RuNdCa2O6 in Pc
functional: r2SCAN+rVV10, at 300 K with vibrations
vibrationally corrected r²SCAN volume at 300 K: 13.03 Å3/atom